| compound | symmetry | functional | result |
|---|---|---|---|
| AlB2-type MgB2 | P6/mmm | GGA-PBEsol | volume of the unit cell 28.42 Å³; number of atoms in the cell 3 |
| SrPbHf<sub>2</sub>O<sub>6</sub> (strontium lead hafnium oxide) | I-42m | DFT-LDA | volume of the unit cell (20 atoms) 265.1 Å³; volume per atom 13.25 Å³ |
| KReF<sub>6</sub> (potassium rhenium fluoride) | R-3m | GGA-PBEsol | unit-cell volume (hexagonal axes, 24 atoms) 369.9 Å³ |
| K<sub>2</sub>Zn<sub>3</sub>Se<sub>4</sub> (potassium zinc selenide) | Ibam | r2SCAN+rVV10 | volume of the conventional unit cell (Z = 4) 903.2 Å³ |